Calculated properties

Mg2C3 [C2/m] by a thermal average over PBEsol's bands (fitted to HSE06's) => conductivity effective mass of holes from the HSE06 band structure 1.168 mₑ
CdBe5Se6 [P31m], carriers: holes by a thermal average over PBEsol's bands (fitted to HSE06's, with spin-orbit coupling) => conductivity effective mass of holes from the HSE06 band structure 0.560 mₑ